Simulation summary

r²SCAN + SOC run on rhombohedral ScAl(BO3)2 in R-3 finished: valence-band spin splitting = 0.00 meV, spin-splitting parameter α of the valence band = 0.00 eV Å, conduction-band spin splitting Δc = 0.00 meV, spin-splitting coefficient αCB = 0.00 eV Å